Crystal & Symmetry & Case & Theory & Remark & Result \\
\hline
intermetallic Yb2Au3Sn2 & R-3m & - & r²SCAN & - & ε″ (interband, 3 eV) 10; ε″ (interband, 5 eV) 6.8 \\
intermetallic Mg3Pd6Ag2Au & C2/m & under biaxial strain of +1.6% in the (001) plane & r2SCAN+rVV10 & - & average DOS within approximately ±0.4 eV of the Fermi level 0.342 states/eV per atom \\
InGaF6 & R-3 & at 300 K & r²SCAN & - & lattice thermal conductivity κ_L of an individual 100 nm crystallite along the a axis 4.3 W m-1 K-1; phonon thermal conductivity in the b direction inside one 100 nm grain 4.3 W m-1 K-1; c-axis κ_ph within one 100 nm crystallite 5.6 W m-1 K-1 \\
B1 Ce1 P1 Ru2 & Cmcm & - & r²SCAN & without LO-TO splitting & maximum zone-center phonon frequency (no LO-TO splitting) 818 1/cm \\
Ca1 Rh6 Sb3 Si1 & P-6m2 & - & r²SCAN & - & EFG V_zz (Ca) -0.76 ×10²¹ V/m²; asymmetry parameter of the electric field gradient at Ca 0.00; Ca quadrupolar coupling constant C_Q (absolute value) 0.749 MHz; highest-frequency Ca NQR line 0.160 MHz; EFG V_zz (Si) -0.45 ×10²¹ V/m²; asymmetry parameter of the electric field gradient at Si 0.00 \\
strontium sulfide SrS3 & P-42_1m & - & r²SCAN & signs depend on the cell's orientation & electronic part of the linear electro-optic coefficient r41 0.32 pm/V; electronic part of the linear electro-optic coefficient r63 0.28 pm/V \\
C8N2F4 & P212121 & - & r2SCAN+rVV10 & - & shortest C–N bond length 1.16 Å; shortest C–F bond length 1.32 Å; C–C nearest-neighbor distance 1.38 Å \\
titanium tantalum nitride Ti5TaN6 & C2/m & - & r²SCAN & - & width of the energy range where the principal components of Re ε differ in sign 0.00 eV; mean imaginary dielectric constant ε₂ due to interband transitions at wavelengths of 800 to 2500 nm 11 \\
CaCuScTe2Se & Cmcm & - & r²SCAN & - & K_0 52 GPa \\
rhodium lead selenide Rh3Pb2Se2 & R-3m & - & r²SCAN & - & elastic constant C11 162 GPa; elastic constant C12 69.9 GPa; elastic constant C13 58.2 GPa; elastic constant C33 120 GPa; elastic constant C44 42.3 GPa; elastic constant C14 -5.2 GPa \\
gallium titanium oxide Ga2TiO5 & P2_1 & - & r²SCAN & - & elastic constant C11 311 GPa; elastic constant C12 112 GPa; elastic constant C13 180 GPa; elastic constant C22 291 GPa; elastic constant C23 156 GPa; elastic constant C33 306 GPa \\
thulium nickel phosphide Tm2Ni12P7 & P-6 & - & r²SCAN & - & ΔH_f -0.8 eV per atom \\
orthorhombic CaTiO3(001) grown on cubic SiGe(110) & - & - & r2SCAN+rVV10 with HSE06 band edges & - & valence band discontinuity ΔE_v (positive if higher in the film) -3.81 eV; conduction band discontinuity ΔE_c (positive if higher in the film) -0.887 eV \\
Ba4Pd3Ge & Pmm2 & - & r²SCAN & - & unscreened Drude plasma frequency ħω_p 2.08 eV; lowest principal unscreened plasma frequency 1.14 eV; lowest plasmon energy 6.51 eV; total solar absorptance of an opaque surface 55 %; T_lum (film thickness 10 nm) 34 %; width of the energy range where the principal components of Re ε differ in sign 0.00 eV \\
Cl1 Fe1 Mo1 O4 & P4/nmm & - & r2SCAN+U+rVV10 & - & shear elastic modulus 19 GPa; modulus of elasticity 50 GPa \\
As2 Co2 Eu1 O8 & R-3 & - & r2SCAN+U & - & elastic constant C15 5.0 GPa \\